Simulation summary

Calculations on the TlF3(010)/monoclinic Ga2O3(100) interface with r2SCAN+rVV10 with HSE06 band edges yield an Ev(film) - Ev(substrate) of -2.67 eV and an Ec(film) - Ec(substrate) of -3.60 eV. With r2SCAN, we obtain for a neutral vacant As site (Va_{As}) (site 2 of 5) in In2Ga4PAs5 in Cm (36-atom cell) an average outward breathing displacement of the defect's nearest neighbours of -0.159 Å and a maximum change in position of a host atom of 0.725 Å. Calculations on NaLiBaGaAlO2N2 in P2/m (temperature: 300) with Boltzmann equation in the hybrid HSE06 yield an orientationally averaged κph at room temperature from the BTE with HSE06 force constants of 6.15 W m-1 K-1, a smallest principal value of the lattice thermal conductivity tensor at room temperature (HSE06) of 3.80 W m-1 K-1, a κL,max/κL,min (HSE06, 300 K) of 2.8, a mean phonon Γ/ω (HSE06, 300 K) of 1.3 % and a HSE06 BTE fraction of phonon thermal conductivity arising from intermode tunneling at room temperature of 4.00 %. Calculations on CsSrH3 in Pm-3m (+2% uniaxial strain along [001], other dimensions held) with PBEsol yield a calculated band gap Eg of 2.54 eV. With r2SCAN shifted to the HSE06 gap, we obtain for Na2PtH2F8 in C2/m a refractive index at 589 nm for light polarized along b of 1.53, a refractive index n at 40° from [100] (λ = 589 nm) of 1.53 and a 589 nm refractive index for polarization 16° off the c-axis of 1.55. With r2SCAN, we obtain for Y2PtIn8 in P4/mmm a single-crystal elastic constant C11 of 119 GPa, a single-crystal elastic constant C12 of 40.2 GPa, a single-crystal elastic constant C13 of 50.0 GPa, a single-crystal elastic constant C33 of 112 GPa, a single-crystal elastic constant C44 of 27.2 GPa and a single-crystal elastic constant C66 of 27.9 GPa. With r2SCAN+rVV10, we obtain for Ba2Bi2O2Se3 in C2/m a single-crystal elastic constant C11 of 65.5 GPa, a single-crystal elastic constant C12 of 36.9 GPa, a single-crystal elastic constant C13 of 26.2 GPa, a single-crystal elastic constant C22 of 94.0 GPa, a single-crystal elastic constant C23 of 20.1 GPa and a single-crystal elastic constant C33 of 79.7 GPa. Calculations on non-crystalline Hf0.54Ti0.24Zr0.22O2 with r2SCAN with HSE06's shift (remark: a learned potential made the glass) yield a calculated Tauc gap energy ET of 4.357 eV and a real part of the refractive index at 633 nm of 2.194.